Computed values

Task: estimate the DFT (PBEsol) result for Ti3NbMn4 [Pmmm].
Answer: lattice parameter a 2.963 Å, b-axis length 4.191 Å, c lattice constant 8.361 Å, ρ_calc 7.298 g/cm^3 and average nearest-neighbor distance 2.545 Å

Q: What does DFT (r2SCAN) give for Ag2CdVTe4 [I-42m] (ε_[001] = -1%, uniaxial)?
A: The lattice parameter a is 6.368 Å, the c lattice constant is 12.56 Å, the ρ_calc is 5.801 g/cm^3, the average nearest-neighbor distance is 2.667 Å, the minimum distance from V to its nearest neighbors is 2.587 Å and the largest V–ligand distance in the first coordination shell is 2.587 Å.

Task: estimate the revPBE+D3 result for β1-trinickel silicide.
Answer: lattice parameter a 3.446 Å
Experimentally, it has a = 3.504 Å (Cu3Au type).

Q: What does DFT (r2SCAN) give for Lu2InSn3O6 [C2/m] (under biaxial strain of -1% in the (010) plane)?
A: The lattice parameter a is 5.716 Å, the b-axis length is 10.08 Å, the c lattice constant is 6.990 Å, the ρ_calc is 7.862 g/cm^3, the average nearest-neighbor distance is 2.215 Å and the minimum distance from O to its nearest neighbors is 2.183 Å.